Within DFT (r2SCAN), Sr5(PO4)3Cl [P63/m] is found to have a formation energy from the elements of -3.17 eV per atom.

CsLi2BrCl2 [Cmcm] was studied in r²SCAN+rVV10, where its formation energy from the elements equals -2.06 eV per atom.

Rb4SiCl3 [#217] was studied in DFT (r2SCAN), where its formation energy from the elements equals -1.68 eV per atom.

Sc2Mn6S9 [#162] was studied in DFT (r2SCAN), where its formation energy from the elements equals -1.39 eV per atom.

Zn3Cd3S2Se4 [#8] was studied in DFT (PBEsol), where its formation energy from the elements equals -0.63 eV per atom.

Gd3CuO6 [P-1] was studied in r²SCAN+U, where its formation energy from the elements equals -3.02 eV per atom.

CaPdZnGe [R3m] was studied in SCAN+rVV10 (remark: doubtful: it includes the strain energy of another functional's geometry), where its formation energy from the elements equals -0.59 eV per atom.

Cu2AgPt [#225] was studied in TM, where its formation energy from the elements equals -0.04 eV per atom.

NbV2Se4Te2 [#187] was studied in r²SCAN+rVV10 (remark: doubtful), where its formation energy from the elements equals -0.69 eV per atom.

Within DFT (r2SCAN), W2TaN5 [#29] is found to have a formation energy from the elements of -0.75 eV per atom.

Within r²SCAN+U, a random alloy of V0.5Ge0.5O2 [P42/mnm] is found to have a formation energy from the elements of -2.19 eV per atom.

CoPd2Ti [#123] was studied in RPA@PBEsol (remark: doubtful: it includes the strain energy of another functional's geometry), where its formation energy from the elements equals -0.47 eV per atom.

Within DFT (r2SCAN), Ni4La2GeSi3 [#115] is found to have a formation energy from the elements of -0.75 eV per atom.

Within DFT (r2SCAN), AgSeO3 [#11] is found to have a formation energy from the elements of -0.45 eV per atom.

Within r²SCAN+rVV10, ZnRa3Te4 [#62] is found to have a formation energy from the elements of -1.55 eV per atom.

Within r²SCAN+rVV10, Rb2CdNp3S8 [Cm] is found to have a formation energy from the elements of -1.58 eV per atom.

BaYB2O6 [R-3] was studied in DFT (r2SCAN), where its formation energy from the elements equals -2.93 eV per atom.

PuCs2Br2Cl4 [#139] was studied in r²SCAN+U, where its formation energy from the elements equals -2.13 eV per atom.

Hf3TaS2Se4Te2 [P3m1] was studied in vdW-DF2 (remark: doubtful: it includes the strain energy of another functional's geometry), where its formation energy from the elements equals -0.94 eV per atom.

Au2AgBa3 [#65] was studied in DFT (r2SCAN), where its formation energy from the elements equals -0.58 eV per atom.

Within r²SCAN+rVV10, GdSBr [#14] is found to have a formation energy from the elements of -2.28 eV per atom.

Within HSEsol, ZrSi2 [#63] is found to have a formation energy from the elements of -0.76 eV per atom. Experiment gives it a formation enthalpy of -151 kJ/mol (C49, 298 K).

NbNaO3 [#2] was studied in DFT (PBEsol), where its formation energy from the elements equals -2.51 eV per atom. When NbNaO3 (Pbcm) is measured, the formation enthalpy is -1315.9 kJ/mol, or -2.7277 eV/atom (298 K).

Al13Pd2 [#2] was studied in DFT (r2SCAN), where its formation energy from the elements equals -0.21 eV per atom.

Within PET-OMAD-S (machine-learned potential), TlInTeS4 [I-4] is found to have a formation energy from the elements of -0.22 eV per atom.

Be3HgS2Te2 [#160] was studied in DFT (r2SCAN), where its formation energy from the elements equals -0.60 eV per atom.

Within r²SCAN+U, WLaSrBaO6 [#16] is found to have a formation energy from the elements of -3.03 eV per atom.

Within DFT (r2SCAN), FeMnSb [#216] is found to have a formation energy from the elements of 0.01 eV per atom.

Within DFT (r2SCAN), CuPdBa2P2 [#187] is found to have a formation energy from the elements of -0.99 eV per atom.

AgCuO2 [C2/m] was studied in r²SCAN+U+rVV10, where its formation energy from the elements equals -0.47 eV per atom.

Within DFT (r2SCAN), Sn2NiZr6H10 [#190] is found to have a formation energy from the elements of -0.52 eV per atom.

Within DFT (r2SCAN), Ca4SbAsO [#107] is found to have a formation energy from the elements of -1.91 eV per atom.